DFT results

PBEsol+DMFT gives VTe3 in Cmcm (at 1 GPa) a coefficient of the T-linear term in the electronic heat capacity of 5.784 mJ/(mol K²).

PBEsol+DMFT gives Co2CuAl4 in C2/m a coefficient of the T-linear term in the electronic heat capacity of 19.229 mJ/(mol K²).

PBEsol+DMFT gives ZrMoSi in Fmmm a coefficient of the T-linear term in the electronic heat capacity of 5.016 mJ/(mol K²).

PBEsol+DMFT gives B20 CoGe in P213 a coefficient of the T-linear term in the electronic heat capacity of 1.632 mJ/(mol K²).

PBEsol+DMFT predicts that RuNi6Cu in P4/mmm has a coefficient of the T-linear term in the electronic heat capacity of 38.856 mJ/(mol K²).

PBEsol+DMFT predicts that Hf2TiCrN4 in Imma (Imma order with 62% unlike pairs) has a coefficient of the T-linear term in the electronic heat capacity of 26.096 mJ/(mol K²).

PBEsol+DMFT gives SmCoSb2 in P4/nmm a coefficient of the T-linear term in the electronic heat capacity of 17.704 mJ/(mol K²).

PBEsol+DMFT gives TiNb2AlC2 in P63/mmc a coefficient of the T-linear term in the electronic heat capacity of 4.080 mJ/(mol K²).

PBEsol+DMFT predicts that CrIr2 in Fmmm has a coefficient of the T-linear term in the electronic heat capacity of 7.803 mJ/(mol K²).

PBEsol+DMFT predicts that MoW3 in Immm has a coefficient of the T-linear term in the electronic heat capacity of 4.580 mJ/(mol K²).

PBEsol+DMFT gives Ti3InN in R-3m a coefficient of the T-linear term in the electronic heat capacity of 14.320 mJ/(mol K²).

PBEsol+DMFT predicts that V3Zn6Al2Ga in C2/m has a coefficient of the T-linear term in the electronic heat capacity of 13.87 mJ/(mol K²).